DFT results

- RuZrY₂ in Imm2: r2SCAN volume-normalized absorption cross section of a small nanosphere in water (400–700 nm) 16 μm²/μm³, volume-normalized absorption cross section of a small nanosphere in water (700–1350 nm) 5.4 μm²/μm³
- Ca2NiPd3Ge4 in P-4m2: r2SCAN volume-normalized absorption cross section of a small nanosphere in water (400–700 nm) 33 μm²/μm³, volume-normalized absorption cross section of a small nanosphere in water (700–1350 nm) 4.0 μm²/μm³
- Rh₆PrGe₄ in P6̄m2: r2SCAN volume-normalized absorption cross section of a small nanosphere in water (400–700 nm) 14 μm²/μm³, volume-normalized absorption cross section of a small nanosphere in water (700–1350 nm) 4.3 μm²/μm³
- ZnCu₃ in I4/mmm: r2SCAN volume-normalized absorption cross section of a small nanosphere in water (400–700 nm) 32 μm²/μm³, volume-normalized absorption cross section of a small nanosphere in water (700–1350 nm) 0.49 μm²/μm³
- IrNiLa₃ in C2/m: r2SCAN volume-normalized absorption cross section of a small nanosphere in water (400–700 nm) 17 μm²/μm³, volume-normalized absorption cross section of a small nanosphere in water (700–1350 nm) 6.3 μm²/μm³
- CuTiSi₂ in P4/nmm: r2SCAN volume-normalized absorption cross section of a small nanosphere in water (400–700 nm) 12 μm²/μm³, volume-normalized absorption cross section of a small nanosphere in water (700–1350 nm) 4.5 μm²/μm³
- HfScAs₂ in I4₁/amd: r2SCAN volume-normalized absorption cross section of a small nanosphere in water (400–700 nm) 12 μm²/μm³, volume-normalized absorption cross section of a small nanosphere in water (700–1350 nm) 13 μm²/μm³
- LuZnSn2 in P4/nmm: r2SCAN volume-normalized absorption cross section of a small nanosphere in water (400–700 nm) 10 μm²/μm³, volume-normalized absorption cross section of a small nanosphere in water (700–1350 nm) 5.8 μm²/μm³
- Ga₂AgLa₃ in P4/mmm: r2SCAN volume-normalized absorption cross section of a small nanosphere in water (400–700 nm) 19 μm²/μm³, volume-normalized absorption cross section of a small nanosphere in water (700–1350 nm) 3.7 μm²/μm³
- Cu₃Se₈ in R3̄: r2SCAN volume-normalized absorption cross section of a small nanosphere in water (400–700 nm) 17 μm²/μm³, volume-normalized absorption cross section of a small nanosphere in water (700–1350 nm) 16 μm²/μm³
- Mo₆VTa in Cmmm: r2SCAN volume-normalized absorption cross section of a small nanosphere in water (400–700 nm) 10 μm²/μm³, volume-normalized absorption cross section of a small nanosphere in water (700–1350 nm) 3.8 μm²/μm³
- Sc4Ag3 in I4/mmm: r2SCAN volume-normalized absorption cross section of a small nanosphere in water (400–700 nm) 21 μm²/μm³, volume-normalized absorption cross section of a small nanosphere in water (700–1350 nm) 7.0 μm²/μm³
- Ga₄NiSr in Cmcm: r2SCAN volume-normalized absorption cross section of a small nanosphere in water (400–700 nm) 15 μm²/μm³, volume-normalized absorption cross section of a small nanosphere in water (700–1350 nm) 3.4 μm²/μm³
- In₃AgAc₂ in Cm: r2SCAN volume-normalized absorption cross section of a small nanosphere in water (400–700 nm) 13 μm²/μm³, volume-normalized absorption cross section of a small nanosphere in water (700–1350 nm) 4.9 μm²/μm³
- Mn₂CaGe₂ in I4/mmm: r2SCAN volume-normalized absorption cross section of a small nanosphere in water (400–700 nm) 12 μm²/μm³, volume-normalized absorption cross section of a small nanosphere in water (700–1350 nm) 3.2 μm²/μm³
- Au₂Pt₄La₃ in C2/m: r2SCAN volume-normalized absorption cross section of a small nanosphere in water (400–700 nm) 12 μm²/μm³, volume-normalized absorption cross section of a small nanosphere in water (700–1350 nm) 6.6 μm²/μm³
- AlCr₃Nb₂ in R3̄m: r2SCAN volume-normalized absorption cross section of a small nanosphere in water (400–700 nm) 10 μm²/μm³, volume-normalized absorption cross section of a small nanosphere in water (700–1350 nm) 3.4 μm²/μm³
- RuZr₆Se₂ in P6̄2m: r2SCAN volume-normalized absorption cross section of a small nanosphere in water (400–700 nm) 14 μm²/μm³, volume-normalized absorption cross section of a small nanosphere in water (700–1350 nm) 3.7 μm²/μm³
- ordered YSe₀.₇₅S₀.₂₅ in Cmmm: r2SCAN volume-normalized absorption cross section of a small nanosphere in water (400–700 nm) 49 μm²/μm³, volume-normalized absorption cross section of a small nanosphere in water (700–1350 nm) 5.9 μm²/μm³
- AlGa₃IrCa in Pmma: r2SCAN volume-normalized absorption cross section of a small nanosphere in water (400–700 nm) 9.6 μm²/μm³, volume-normalized absorption cross section of a small nanosphere in water (700–1350 nm) 4.8 μm²/μm³
- Fe₂CuSe₄ in Fd3̄m: r2SCAN volume-normalized absorption cross section of a small nanosphere in water (400–700 nm) 22 μm²/μm³, volume-normalized absorption cross section of a small nanosphere in water (700–1350 nm) 11 μm²/μm³
- GaV₄C₃ in P6₃/mmc: r2SCAN volume-normalized absorption cross section of a small nanosphere in water (400–700 nm) 12 μm²/μm³, volume-normalized absorption cross section of a small nanosphere in water (700–1350 nm) 2.9 μm²/μm³
- TiV2Mn3 in P4/mmm: r2SCAN volume-normalized absorption cross section of a small nanosphere in water (400–700 nm) 11 μm²/μm³, volume-normalized absorption cross section of a small nanosphere in water (700–1350 nm) 5.6 μm²/μm³
- Ga₄Nb₂Sc in I4/mmm: r2SCAN volume-normalized absorption cross section of a small nanosphere in water (400–700 nm) 12 μm²/μm³, volume-normalized absorption cross section of a small nanosphere in water (700–1350 nm) 5.7 μm²/μm³
- Zn₄Au₃AgLa₂ in P4̄m2: r2SCAN volume-normalized absorption cross section of a small nanosphere in water (400–700 nm) 28 μm²/μm³, volume-normalized absorption cross section of a small nanosphere in water (700–1350 nm) 4.0 μm²/μm³
- ZrNbMn2 in P4/mmm: r2SCAN volume-normalized absorption cross section of a small nanosphere in water (400–700 nm) 15 μm²/μm³, volume-normalized absorption cross section of a small nanosphere in water (700–1350 nm) 5.9 μm²/μm³
- RuHf₆Te₂ in P6̄2m: r2SCAN volume-normalized absorption cross section of a small nanosphere in water (400–700 nm) 13 μm²/μm³, volume-normalized absorption cross section of a small nanosphere in water (700–1350 nm) 4.0 μm²/μm³
- Bi₃Ag in Imm2: r2SCAN+rVV10 volume-normalized absorption cross section of a small nanosphere in water (400–700 nm) 12 μm²/μm³, volume-normalized absorption cross section of a small nanosphere in water (700–1350 nm) 3.3 μm²/μm³
- AlV₃ in P4/mmm: r2SCAN volume-normalized absorption cross section of a small nanosphere in water (400–700 nm) 11 μm²/μm³, volume-normalized absorption cross section of a small nanosphere in water (700–1350 nm) 3.5 μm²/μm³
- In₃Au₂Pd₂ in Cmmm: r2SCAN volume-normalized absorption cross section of a small nanosphere in water (400–700 nm) 23 μm²/μm³, volume-normalized absorption cross section of a small nanosphere in water (700–1350 nm) 3.1 μm²/μm³
- Co₂CsP₂ in I4/mmm: r2SCAN volume-normalized absorption cross section of a small nanosphere in water (400–700 nm) 19 μm²/μm³, volume-normalized absorption cross section of a small nanosphere in water (700–1350 nm) 6.4 μm²/μm³
- WTa₁₄Zr in Cmmm: r2SCAN volume-normalized absorption cross section of a small nanosphere in water (400–700 nm) 19 μm²/μm³, volume-normalized absorption cross section of a small nanosphere in water (700–1350 nm) 3.8 μm²/μm³